Computed values

| formula | symmetry | functional | reflectance (λ = 450 nm) [%] | reflectance (λ = 550 nm) [%] | reflectance (λ = 633 nm) [%] | reflectance (λ = 650 nm) [%] |
|---|---|---|---|---|---|---|
| tetragonal La4AgGa | P4/mcc | DFT (r2SCAN) | 68 | 70 | 69 | 69 |
| orthorhombic Sr2Pt5Si3 | Ibam | DFT (r2SCAN) | 46 | 57 | 62 | 63 |
| tetragonal Ba2C | P4/mmm | DFT (r2SCAN) | 31 | 34 | 44 | 45 |
| orthorhombic BaAg2SiTe4 | I222 | r²SCAN+rVV10 | 37 | 33 | 31 | 31 |
| orthorhombic LaY4S6 | Cmcm | DFT (r2SCAN) | 12 | 11 | 42 | 46 |
| hexagonal TiIr3B4 | P6_3/m | DFT (r2SCAN) | 48 | 50 | 52 | 52 |
| tetragonal HfTi8 | I4/mmm | DFT (r2SCAN) | 49 | 49 | 53 | 54 |
| trigonal Zr3TiSb2P2 | P3m1 | DFT (r2SCAN) | 46 | 47 | 47 | 47 |
| Sr2IrPd3Ga4 | P-4m2 | DFT (r2SCAN) | 56 | 67 | 68 | 69 |
| tetragonal YTi2Pt9 | P4/mmm | DFT (r2SCAN) | 62 | 62 | 59 | 59 |
| FeCoPd4 | P4/mmm | DFT (r2SCAN) | 61 | 66 | 67 | 67 |
| Ca2Rh2Zn | C2/c | DFT (r2SCAN) | 49 | 51 | 50 | 51 |
| orthorhombic Ca4AgGa3 | Pmm2 | DFT (r2SCAN) | 55 | 58 | 64 | 64 |
| BaIrAuBi2 | P21/m | r²SCAN+rVV10 | 45 | 47 | 50 | 51 |
| Nb3V8Ru | R3m | DFT (r2SCAN) | 57 | 62 | 64 | 64 |
| tetragonal MoBe12 | I4/mmm | DFT (r2SCAN) | 43 | 40 | 53 | 55 |
| tetragonal CuAgAuZn | I-4m2 | DFT (r2SCAN) | 48 | 89 | 95 | 95 |
| VPdGa2 | P4/mmm | DFT (r2SCAN) | 53 | 54 | 56 | 56 |
| rhombohedral Pd6Te | R-3m | DFT (r2SCAN) | 56 | 58 | 63 | 63 |
| Mg2PdZn2 | C2/c | DFT (r2SCAN) | 66 | 66 | 75 | 76 |
| tetragonal Cu5GaAl2 | I4/mmm | DFT (r2SCAN) | 60 | 61 | 63 | 63 |
| tetragonal CoRhGa2 | P4/mmm | DFT (r2SCAN) | 46 | 47 | 48 | 49 |
| tetragonal Rh12Si5 | I4/m | DFT (r2SCAN) | 52 | 58 | 62 | 63 |
| Mn6CoNi | P4/mmm | DFT (r2SCAN) | 56 | 64 | 63 | 63 |
| tetragonal NbVRu | P4/nmm | DFT (r2SCAN) | 62 | 60 | 56 | 56 |
| hexagonal La3Mg3Pt2In | P-62m | DFT (r2SCAN) | 51 | 54 | 61 | 62 |
| tetragonal CoB | I4_1/amd | DFT (r2SCAN) | 48 | 61 | 61 | 60 |
| monoclinic Ti2WC3 | C2/m | DFT (r2SCAN) | 39 | 37 | 38 | 39 |
| orthorhombic Sr6Zn5Al | Cmmm | DFT (r2SCAN) | 63 | 62 | 61 | 60 |
| monoclinic AgZn2GaAl | P2_1/m | DFT (r2SCAN) | 73 | 73 | 72 | 72 |
| cubic MoFe4Rh | F-43m | DFT (r2SCAN) | 62 | 62 | 65 | 64 |
| HfPtGa | P-62c | DFT (r2SCAN) | 53 | 53 | 53 | 52 |